Calculated properties

C13SbN2H11Br2 (#8); r2SCAN+rVV10; cell volume V: 693.7 Å³; number of formula units Z: 2
ZnMnO3 (R-3); GGA-PBEsol; cell volume V (hexagonal axes, 30 atoms): 289.2 Å³
TiTaC2 (titanium tantalum carbide) (#141); revTPSS; cell volume V (Z = 4): 168.8 Å³
SrLuAlO4 (strontium lutetium aluminum oxide) (#107); r2SCAN meta-GGA; cell volume V: 162.3 Å³; number of atoms in the cell: 14
Mn2FePb (P4/mmm); GGA-PBEsol; cell volume V (4 atoms): 58.22 Å³
ScB5As6 (Amm2); rev-vdW-DF2; cell volume V: 386.3 Å³; number of formula units Z: 2
Ga2TeSe (#160); PET-OMAD-S+D3(BJ) (machine-learned potential); cell volume V (hexagonal axes): 303.3 Å³; number of formula units Z: 3
NbTaAl2 (Cmmm); MS1; cell volume V (8 atoms): 132.4 Å³
Ce-Ni-Ga compound Ce2Ni4Ga3 (#64); r2SCAN meta-GGA; cell volume V (Z = 4): 567.7 Å³
SnSi11 (R3); GFN1-xTB (tight binding); cell volume V (hexagonal axes, Z = 3): 814.3 Å³; volume per atom: 22.62 Å³
SbF3 (antimony(III) fluoride) (#40); r2SCAN meta-GGA; cell volume V: 261.9 Å³; number of atoms in the cell: 16
Ba2Au3Pb4As (barium gold lead arsenide) (#115); GGA-PBEsol; cell volume V: 280.9 Å³; number of atoms in the cell: 10; volume per atom: 28.09 Å³
MgCuZn2O4 (magnesium copper zinc oxide) (#111); GGA-PBE; cell volume V (Z = 1): 97.87 Å³; volume per atom: 12.23 Å³
InSnBr3 (indium tin bromide) (#161); r2SCAN+rVV10; cell volume V (hexagonal axes, 30 atoms): 1014 Å³
FeOCl (ferric oxychloride) (#59); r2SCAN+U+rVV10; cell volume V (6 atoms): 98.46 Å³
CaMg2Ir (Cmcm); GGA-PBEsol; cell volume V (16 atoms): 345.2 Å³